First-principles data

Within r2SCAN+U, AmO<sub>14</sub>P<sub>4</sub>V<sub>2</sub> [P-1, #2] is found to have an Am local moment of 6.01 Bohr magnetons.

Within r2SCAN+rVV10, OPaPo [P4/nmm, #129] is found to have a Pa local moment of 0.79 Bohr magnetons, a Po local moment of -0.07 Bohr magnetons and an O local moment of -0.03 Bohr magnetons.

MoMnIr2 [P4/mmm] was studied in r2SCAN, where its Mo local moment equals -0.90 Bohr magnetons, its Mn local moment equals 2.95 Bohr magnetons and its Ir local moment equals -0.21 Bohr magnetons.

Within r2SCAN+rVV10, Cl<sub>6</sub>CsInNp [P312, #149] is found to have a Np local moment of 2.88 Bohr magnetons.

Within r2SCAN+U, Al<sub>2</sub>MgO<sub>6</sub>V [P1, #1] is found to have a V local moment of 0.78 Bohr magnetons.

Fe<sub>9</sub>ScZr<sub>2</sub> [R-3m, #166] was studied in r2SCAN, where its Sc local moment equals -0.53 Bohr magnetons and its Zr local moment equals -0.74 Bohr magnetons.

PdPaF₆ [P1̄, triclinic] was studied in r2SCAN+rVV10, where its Pd local moment equals 0.79 Bohr magnetons and its Pa local moment equals 0.03 Bohr magnetons.

Within r2SCAN, IrNb<sub>3</sub>O<sub>12</sub>Rb<sub>2</sub> [R-3m, #166] is found to have an Ir local moment of 0.74 Bohr magnetons.

Within r2SCAN+U, Ca6Fe7V3O24 [I-43d] is found to have a V local moment of 0.05 Bohr magnetons.

AmCsTe<sub>2</sub> [R-3m, #166] was studied in r2SCAN+rVV10, where its Am local moment equals 6.23 Bohr magnetons and its Te local moment equals -0.17 Bohr magnetons.

CeScI₆ [P3̄1m, trigonal] was studied in r2SCAN+rVV10, where its Ce local moment equals 1.03 Bohr magnetons.

RhSr<sub>5</sub> [Pnma, #62] was studied in r2SCAN, where its Rh local moment equals 0.03 Bohr magnetons.